DFT results

Compound & Symmetry & Method & Critical strain at the ideal tensile strength [%] & Ideal tensile strength in the [001] direction [GPa] \\
\hline
Eu5Nb4O15 & P-3m1 & r2SCAN meta-GGA & 16 & 19.5 \\
Hf6RuGa2 & P-62m & r2SCAN meta-GGA & 6 & 4.46 \\